Calculated properties

Na2O2 (No. 189), hole-type charge carriers by HSE06 with spin–orbit coupling → Seebeck coefficient at 900 K (doping 1e+18 per cm³) 849 μV/K, Seebeck coefficient at 900 K (doping 1e+19 per cm³) 650 μV/K, Seebeck coefficient at 900 K (doping 1e+20 per cm³) 452 μV/K, Seebeck coefficient at 900 K (doping 1e+21 per cm³) 258 μV/K
BaSrNb4O12 (No. 123), hole-type charge carriers by r2SCAN with spin–orbit coupling → Seebeck coefficient at 900 K (doping 1e+18 per cm³) 848 μV/K, Seebeck coefficient at 900 K (doping 1e+19 per cm³) 650 μV/K, Seebeck coefficient at 900 K (doping 1e+20 per cm³) 451 μV/K, Seebeck coefficient at 900 K (doping 1e+21 per cm³) 252 μV/K
orthorhombic perovskite YGaO3, hole-type charge carriers by r2SCAN with spin–orbit coupling → Seebeck coefficient at 900 K (doping 1e+18 per cm³) 904 μV/K, Seebeck coefficient at 900 K (doping 1e+19 per cm³) 706 μV/K, Seebeck coefficient at 900 K (doping 1e+20 per cm³) 508 μV/K, Seebeck coefficient at 900 K (doping 1e+21 per cm³) 311 μV/K
ordered Mg0.75Hg0.25S (No. 215), conduction electrons by HSE06 with spin–orbit coupling → Seebeck coefficient at 900 K (doping 1e+18 per cm³) -452 μV/K, Seebeck coefficient at 900 K (doping 1e+19 per cm³) -259 μV/K, Seebeck coefficient at 900 K (doping 1e+20 per cm³) -101 μV/K
Ca4GeS5 (No. 79), conduction electrons by HSE06 with spin–orbit coupling → Seebeck coefficient at 900 K (doping 1e+18 per cm³) -660 μV/K, Seebeck coefficient at 900 K (doping 1e+19 per cm³) -463 μV/K, Seebeck coefficient at 900 K (doping 1e+20 per cm³) -271 μV/K, Seebeck coefficient at 900 K (doping 1e+21 per cm³) -120 μV/K
ScRhSi2 (No. 62), hole-type charge carriers by HSE06 with spin–orbit coupling → Seebeck coefficient at 900 K (doping 1e+18 per cm³) 6 μV/K, Seebeck coefficient at 900 K (doping 1e+19 per cm³) 6 μV/K, Seebeck coefficient at 900 K (doping 1e+20 per cm³) 7 μV/K, Seebeck coefficient at 900 K (doping 1e+21 per cm³) 11 μV/K
NaClO4·2H2O (No. 2), hole-type charge carriers by r2SCAN with spin–orbit coupling (remark: The holes are so heavy that they may hop rather than move in bands, which the calculation assumes) → Seebeck coefficient at 900 K (doping 1e+18 per cm³) 888 μV/K, Seebeck coefficient at 900 K (doping 1e+19 per cm³) 689 μV/K, Seebeck coefficient at 900 K (doping 1e+20 per cm³) 491 μV/K, Seebeck coefficient at 900 K (doping 1e+21 per cm³) 292 μV/K
SbPO4 (No. 11), hole-type charge carriers by r2SCAN with spin–orbit coupling → Seebeck coefficient at 900 K (doping 1e+18 per cm³) 738 μV/K, Seebeck coefficient at 900 K (doping 1e+19 per cm³) 540 μV/K, Seebeck coefficient at 900 K (doping 1e+20 per cm³) 344 μV/K, Seebeck coefficient at 900 K (doping 1e+21 per cm³) 170 μV/K
LiYCu2P2 (No. 164), conduction electrons by HSE06 with spin–orbit coupling → Seebeck coefficient at 900 K (doping 1e+18 per cm³) -22 μV/K, Seebeck coefficient at 900 K (doping 1e+19 per cm³) -23 μV/K, Seebeck coefficient at 900 K (doping 1e+20 per cm³) -33 μV/K, Seebeck coefficient at 900 K (doping 1e+21 per cm³) -48 μV/K
Cu2ZnSiTe2Se2 (Fmm2), holes by HSE06 with spin–orbit coupling → Seebeck coefficient at 900 K (doping 1e+18 per cm³) 564 μV/K, Seebeck coefficient at 900 K (doping 1e+19 per cm³) 449 μV/K, Seebeck coefficient at 900 K (doping 1e+20 per cm³) 268 μV/K, Seebeck coefficient at 900 K (doping 1e+21 per cm³) 125 μV/K
YIn3S6 (No. 11), hole-type charge carriers by r2SCAN with spin–orbit coupling → Seebeck coefficient at 900 K (doping 1e+18 per cm³) 708 μV/K, Seebeck coefficient at 900 K (doping 1e+19 per cm³) 510 μV/K, Seebeck coefficient at 900 K (doping 1e+20 per cm³) 312 μV/K, Seebeck coefficient at 900 K (doping 1e+21 per cm³) 116 μV/K
HfTiO4 (I41/a), holes by HSE06 with spin–orbit coupling → Seebeck coefficient at 900 K (doping 1e+18 per cm³) 835 μV/K, Seebeck coefficient at 900 K (doping 1e+19 per cm³) 636 μV/K, Seebeck coefficient at 900 K (doping 1e+20 per cm³) 439 μV/K, Seebeck coefficient at 900 K (doping 1e+21 per cm³) 247 μV/K
Sr3AlO4F (No. 140), hole-type charge carriers by HSE06 with spin–orbit coupling → Seebeck coefficient at 900 K (doping 1e+18 per cm³) 794 μV/K, Seebeck coefficient at 900 K (doping 1e+19 per cm³) 596 μV/K, Seebeck coefficient at 900 K (doping 1e+20 per cm³) 398 μV/K, Seebeck coefficient at 900 K (doping 1e+21 per cm³) 200 μV/K
AgInSe2 (No. 160), conduction electrons by r2SCAN with spin–orbit coupling (remark: The undoped crystal's own electrons and holes change the coefficient by 10 μV/K or more up to 10²⁰ per cm³ at 300 K, up to 10²⁰ at 600 K and up to 10²⁰ at 900 K, and the second set's often at heavier doping and lower temperature too. Those values hang on the overlap, and on giving electrons and holes the same relaxation time. r2SCAN can close a real gap. HSE06 gives these bands no gap) → Seebeck coefficient at 900 K (doping 1e+18 per cm³) -17 μV/K, Seebeck coefficient at 900 K (doping 1e+19 per cm³) -18 μV/K, Seebeck coefficient at 900 K (doping 1e+20 per cm³) -25 μV/K, Seebeck coefficient at 900 K (doping 1e+21 per cm³) -45 μV/K
SeS2 (No. 5), conduction electrons by r2SCAN with spin–orbit coupling → Seebeck coefficient at 900 K (doping 1e+18 per cm³) -761 μV/K, Seebeck coefficient at 900 K (doping 1e+19 per cm³) -563 μV/K, Seebeck coefficient at 900 K (doping 1e+20 per cm³) -368 μV/K, Seebeck coefficient at 900 K (doping 1e+21 per cm³) -192 μV/K
KBN2H6 (No. 4), hole-type charge carriers by r2SCAN with spin–orbit coupling (remark: The holes are so heavy that they may hop rather than move in bands, which the calculation assumes) → Seebeck coefficient at 900 K (doping 1e+18 per cm³) 861 μV/K, Seebeck coefficient at 900 K (doping 1e+19 per cm³) 663 μV/K, Seebeck coefficient at 900 K (doping 1e+20 per cm³) 464 μV/K, Seebeck coefficient at 900 K (doping 1e+21 per cm³) 265 μV/K
BaYGe4N7 (No. 186), conduction electrons by r2SCAN with spin–orbit coupling → Seebeck coefficient at 900 K (doping 1e+18 per cm³) -469 μV/K, Seebeck coefficient at 900 K (doping 1e+19 per cm³) -275 μV/K, Seebeck coefficient at 900 K (doping 1e+20 per cm³) -111 μV/K
MoSeS (No. 187), conduction electrons by HSE06 with spin–orbit coupling → Seebeck coefficient at 900 K (doping 1e+18 per cm³) -501 μV/K, Seebeck coefficient at 900 K (doping 1e+19 per cm³) -421 μV/K, Seebeck coefficient at 900 K (doping 1e+20 per cm³) -226 μV/K, Seebeck coefficient at 900 K (doping 1e+21 per cm³) -71 μV/K
X2-Sc2SiO5, conduction electrons by r2SCAN with spin–orbit coupling → Seebeck coefficient at 900 K (doping 1e+18 per cm³) -771 μV/K, Seebeck coefficient at 900 K (doping 1e+19 per cm³) -573 μV/K, Seebeck coefficient at 900 K (doping 1e+20 per cm³) -374 μV/K, Seebeck coefficient at 900 K (doping 1e+21 per cm³) -176 μV/K
Ba2Cu2S3 (No. 12), hole-type charge carriers by HSE06 with spin–orbit coupling → Seebeck coefficient at 900 K (doping 1e+18 per cm³) 738 μV/K, Seebeck coefficient at 900 K (doping 1e+19 per cm³) 541 μV/K, Seebeck coefficient at 900 K (doping 1e+20 per cm³) 345 μV/K, Seebeck coefficient at 900 K (doping 1e+21 per cm³) 164 μV/K
Tl2PbZrSe4 (C2/c), electrons by r2SCAN with spin–orbit coupling (remark: The undoped crystal's own electrons and holes change the coefficient by 10 μV/K or more up to 10¹⁸ per cm³ at 900 K, and the second set's often at heavier doping and lower temperature too. Those values hang on the gap, and on giving electrons and holes the same relaxation time. r2SCAN usually makes a gap too narrow. HSE06 gives these bands a gap of 0.82 eV) → Seebeck coefficient at 900 K (doping 1e+18 per cm³) -212 μV/K, Seebeck coefficient at 900 K (doping 1e+19 per cm³) -346 μV/K, Seebeck coefficient at 900 K (doping 1e+20 per cm³) -180 μV/K, Seebeck coefficient at 900 K (doping 1e+21 per cm³) -65 μV/K
Cu2GaAlSe2S2 (C2), electrons by HSE06 with spin–orbit coupling → Seebeck coefficient at 900 K (doping 1e+18 per cm³) -434 μV/K, Seebeck coefficient at 900 K (doping 1e+19 per cm³) -244 μV/K, Seebeck coefficient at 900 K (doping 1e+20 per cm³) -104 μV/K
Sr3P6O6N8 (No. 147), conduction electrons by HSE06 with spin–orbit coupling → Seebeck coefficient at 900 K (doping 1e+18 per cm³) -630 μV/K, Seebeck coefficient at 900 K (doping 1e+19 per cm³) -433 μV/K, Seebeck coefficient at 900 K (doping 1e+20 per cm³) -248 μV/K, Seebeck coefficient at 900 K (doping 1e+21 per cm³) -110 μV/K
wurtzite Ge0.5Si0.5, conduction electrons by r2SCAN with spin–orbit coupling (remark: The undoped crystal's own electrons and holes change the coefficient by 10 μV/K or more up to 10¹⁸ per cm³ at 600 K and up to 10¹⁹ at 900 K, and the second set's often at heavier doping and lower temperature too. Those values hang on the gap, and on giving electrons and holes the same relaxation time. r2SCAN usually makes a gap too narrow. HSE06 gives these bands a gap of 0.91 eV) → Seebeck coefficient at 900 K (doping 1e+18 per cm³) -272 μV/K, Seebeck coefficient at 900 K (doping 1e+19 per cm³) -490 μV/K, Seebeck coefficient at 900 K (doping 1e+20 per cm³) -341 μV/K, Seebeck coefficient at 900 K (doping 1e+21 per cm³) -152 μV/K